DFT results

At the r²SCAN level, KBe2BO3F2 [R32] (-2.25% biaxial strain in the (10-10) plane) shows a lowest zone-center optical phonon frequency (negative if imaginary) of 74.26 1/cm, a relative permittivity εr (electronic contribution, averaged over directions) of 2.178 and a long-wavelength refractive index n∞ averaged over polarisation directions of 1.476. As measured, unstrained KBe2BO3F2 (R32) has a refractive index of 1.479 (single crystal, at 589.3 nm, in the basal plane).
At the r²SCAN level, hexagonal Fe₃Th₇ [P6₃mc] shows a DOS at the Fermi level (SOC included) of 0.99 per eV per atom.